Calculated properties

crystal; symmetry; measured; functional; result
AgMgGe2O6; C2/c; -; r2SCAN; maximum sphere-projected spin moment 0.46 μ_B
hexagonal Cs₃W₂Cl₉; P6₃/mmc; -; r²SCAN+U+rVV10; "maximum sphere-projected spin moment 1.78 μ_B; ΔE (lowest non-altermagnetic order minus lowest altermagnetic order) -2.1 meV per magnetic atom"
monoclinic CrTi₂Te₆; C2/m; -; r²SCAN+rVV10; maximum sphere-projected spin moment 2.99 μ_B
trigonal ZnNiSnF₆; P312; -; r²SCAN+U; maximum sphere-projected spin moment 1.75 μ_B
rhombohedral Na₂PbMnCl₆; R3; -; r²SCAN+U+rVV10; maximum sphere-projected spin moment 4.49 μ_B
hexagonal LaCo₃Ga₂; P6/mmm; -; r2SCAN; maximum sphere-projected spin moment 1.81 μ_B
orthorhombic TaCoAl; Cmcm; -; r2SCAN; maximum sphere-projected spin moment 1.13 μ_B
orthorhombic Sc₆Fe₂Pd; Immm; -; r2SCAN; maximum sphere-projected spin moment 2.12 μ_B
monoclinic Ba₂CoBr₆; P2₁/c; -; r²SCAN+U+rVV10; "maximum sphere-projected spin moment 2.67 μ_B; splitting between spin-up and spin-down bands averaged over the top 1 eV of filled states 0.017 eV; splitting between spin-up and spin-down bands averaged over the bottom 1 eV of empty states 0.003 eV; ΔE (lowest non-altermagnetic order minus lowest altermagnetic order) 0.5 meV per magnetic atom"
MgCr2O4; Fd-3m; ordered moment = 2.63 μB (for Cr, 4.2 K); r²SCAN+U; "maximum sphere-projected spin moment 2.44 μ_B; ΔE (lowest non-altermagnetic order minus lowest altermagnetic order) -1.7 meV per magnetic atom"
tetragonal VPdAsO; P4/nmm; -; r2SCAN; maximum sphere-projected spin moment 1.75 μ_B
tetragonal Cr₂NiRu; I4/mmm; -; r2SCAN; maximum sphere-projected spin moment 2.52 μ_B